Calculated properties

r²SCAN+rVV10 predicts that a film of P42/mnm GeO2 (110) on F-43m GaAs (110) has a work of separation (WoS) of 0.666 J m⁻², a shortest nearest-neighbour distance across the interface of 1.90 Å and an interface dipole of 1.90 eV.
r²SCAN+rVV10 predicts that P4/mmm MnPt(110) on Pnma TiSi(001) has a work of separation (WoS) of 3.18 J m⁻², a shortest nearest-neighbour distance across the interface of 2.30 Å and a contact potential of 0.681 eV.
r²SCAN+rVV10 gives a film of Pnma Ba3GeO (010) on I4/mmm Ba2ZrS4 (001) a work of separation (WoS) of 0.68 J m⁻², a shortest nearest-neighbour distance across the interface of 2.63 Å and an interface dipole of -0.98 eV.
r²SCAN+rVV10 predicts that a film of Fd-3m TiW (110) [bcc (110)] on Fd-3m SrPd2 (110) has a work of separation (WoS) of 3.42 J m⁻², a shortest nearest-neighbour distance across the interface of 2.38 Å and a contact potential of 0.777 eV.
r²SCAN+rVV10 gives a film of Fm-3m ThGe (100) on Fm-3m Cu (111) a work of separation (WoS) of 2.47 J m⁻², a shortest nearest-neighbour distance across the interface of 2.46 Å and a contact potential of -1.10 eV.
r²SCAN+rVV10 predicts that a film of F-43m CdSe (110) on R-3m BaTiF6 (01-12) has a work of separation (WoS) of 0.281 J m⁻², a shortest nearest-neighbour distance across the interface of 2.32 Å and an interface dipole of 0.489 eV.
r²SCAN+rVV10 predicts that a film of Pm-3m MgAu (110) on Fm-3m Cu (111), coincidence cell 2 has a work of separation (WoS) of 2.47 J m⁻², a shortest nearest-neighbour distance across the interface of 2.50 Å and a contact potential of -0.833 eV.
r²SCAN+rVV10 predicts that P21212 Pd7Se4(010) on Fm-3m Cu(111), fit 2 has a work of separation (WoS) of 2.25 J m⁻², a shortest nearest-neighbour distance across the interface of 2.36 Å and a contact potential of 0.209 eV.
r²SCAN+rVV10 gives a film of P-4m2 HgCdTe2 (100) [zincblende (110)] on P63/mmc Zr2N2S (0001) a work of separation (WoS) of 0.380 J m⁻², a shortest nearest-neighbour distance across the interface of 2.34 Å and an interface dipole of 0.177 eV.
r²SCAN+rVV10 predicts that a film of Pm-3m Pd3Sn (100) on Pnma LaAsTe (001) (remark: this method failed a lab check: work of separation) has a work of separation (WoS) of 2.34 J m⁻².
r²SCAN+rVV10 predicts that a film of P63/mmc RhTe (10-10) on P4/mmm MnPt (110) has a work of separation (WoS) of 2.08 J m⁻², a shortest nearest-neighbour distance across the interface of 2.64 Å and a contact potential of 0.202 eV.
r²SCAN+rVV10 gives a film of C2/m TaSb2 (001) on F-43m CdS (110) (remark: this method failed a lab check: work of separation) a work of separation (WoS) of 1.79 J m⁻².
r²SCAN+rVV10 gives a film of P4mm PbTiO3 (210) on Fm-3m LaP (100) a work of separation (WoS) of 1.42 J m⁻², a shortest nearest-neighbour distance across the interface of 2.47 Å and an interface dipole of -0.18 eV.
r²SCAN+rVV10 predicts that a film of Pm-3m MgAg (111) on P-3m1 CaMg2Bi2 (0001) (remark: this method failed a lab check: work of separation) has a work of separation (WoS) of 1.55 J m⁻².
r²SCAN+rVV10 gives a film of R-3m RbDyO2 (10-11) on I4/m Ga2Te5 (101) a work of separation (WoS) of 1.11 J m⁻², a shortest nearest-neighbour distance across the interface of 1.84 Å and an interface dipole of -3.34 eV.
r²SCAN+rVV10 gives Ta (110) deposited on Ta-terminated ε-Fe2N-structured Ta2N (0001) an interfacial cleavage energy of 5.89 J m⁻², an effective work of adhesion min(W_sep, 2γ_metal) of 5.72 J m⁻², a contact angle (CA) of 0 degrees and an equilibrium interfacial distance d0 of 2.35 Å.
r²SCAN+rVV10 predicts that a film of P63/mmc PdTe (0001) on Fd-3m ZrMo2 (111) has a work of separation (WoS) of 3.41 J m⁻², a shortest nearest-neighbour distance across the interface of 2.52 Å and a contact potential of -0.02 eV.
r²SCAN+rVV10 gives a film of Pm-3m KMgF3 (110) on I-42d AgAlS2 (101) a work of separation (WoS) of 1.14 J m⁻², a shortest nearest-neighbour distance across the interface of 1.79 Å and an interface dipole of -1.56 eV.
r²SCAN+rVV10 predicts that a film of P-31c Ti3O (0001) on Fm-3m K2S (111) (remark: this method failed a lab check: work of separation) has a work of separation (WoS) of 0.56 J m⁻².
r²SCAN+rVV10 predicts that P-6m2 ZrTe(10-11) on I4/mcm Ba3SiO5(112) (remark: this method failed a lab check: work of separation) has a work of separation (WoS) of 0.68 J m⁻².
r²SCAN+rVV10 gives a film of Im-3 IrP3 (110) on Fd-3m Si (110), coincidence cell 2 a work of separation (WoS) of 2.82 J m⁻², a shortest nearest-neighbour distance across the interface of 2.26 Å and an interface dipole of -0.657 eV.
r²SCAN+rVV10 gives a film of P-6m2 WC (10-10) on Fm-3m HgPo (100) a work of separation (WoS) of 1.36 J m⁻², a shortest nearest-neighbour distance across the interface of 2.29 Å and a contact potential of 0.84 eV.
r²SCAN+rVV10 gives a film of Cmcm DyCl3 (001) on Fm-3m Li2S (111) a work of separation (WoS) of 0.202 J m⁻², a shortest nearest-neighbour distance across the interface of 2.54 Å and an interface dipole of -0.120 eV.
r²SCAN+rVV10 predicts that a film of Pnma YScO3 (001) on Pnma LaInO3 (100) has a work of separation (WoS) of 2.78 J m⁻², a shortest nearest-neighbour distance across the interface of 2.07 Å and an interface dipole of -0.41 eV.